Compound & Space group & Case & experimental value & Functional & Remark & Result \\
\hline
amorphous ZrSiO4 & - & H on O's site & - & HSE & this method failed its lab check; a learned potential made the glass & site-to-site standard deviation of the ε(0/-1) transition level relative to the valence band maximum 0.34 eV \\
neptunium diboride & P6/mmm & - & density = 12.47 g/cm³ (hexagonal, theoretical density from lattice) & r²SCAN & - & shear modulus G 167 GPa; Young's modulus (Y) 372 GPa; Poisson coefficient 0.11; theoretical density 12.4 g/cc; B 157 GPa; A^U 0.19 \\